Crystal & Symmetry & Method & Result \\
\hline
LaNiSb & P6$_{3}$/mmc & r2SCAN & quadrupole coupling size (Ni) 20.1 MHz; highest NQR line (Ni) 10.1 MHz; field gradient Vzz (Sb) -4.48 ×10²¹ V/m²; field gradient's asymmetry (Sb) 0.00; quadrupole coupling size (Sb) 58.8 MHz; highest NQR line (Sb) 17.7 MHz \\
interface between In(101) and wolframite-type InTaO$_{4}$(010) & - & r2SCAN+rVV10 with HSE06 band edges & electron barrier 1.74 eV \\
Al$_{2}$PtRu$_{3}$Ti$_{2}$ & P4/mmm & PBEsol & lowest optical phonon at the zone centre (negative if imaginary) 76.23 cm⁻¹; resistivity from phonons at 300 K (in the basal plane) 16.53 μΩ cm; resistivity from phonons at 300 K (along c) 51.06 μΩ cm; electron-phonon coupling constant λ 0.209; electrons' mean free path at 300 K 15.81 nm \\
W2Pd3Pt & Pmm2 & r2SCAN & mean Bader charge (W) 0.98 e; mean Bader charge (Pd) -0.41 e; mean Bader charge (Pt) -0.73 e \\